strontium fluorapatite (Sr₅(PO₄)₃F) (#176), hole carriers; HSE06+SOC (remark: The holes are so heavy that they may hop rather than move in bands, which the calculation assumes); highest power factor over relaxation time (300 K): 4.6 ×10¹⁰ W/(m K² s); highest power factor over relaxation time (600 K): 5.4 ×10¹⁰ W/(m K² s); highest power factor over relaxation time (900 K): 5.1 ×10¹⁰ W/(m K² s)
VRu₂Zn (#225); r²SCAN; formation energy: -0.29 eV/atom